Calculated properties

With r2SCAN, we obtain for BaSrO4 (Amm2) (remark: doubtful: the cell and its end members may not have kept one structure) a mixing energy relative to SrO2 and BaO2 in the Cmcm structure of 31.92 meV/atom.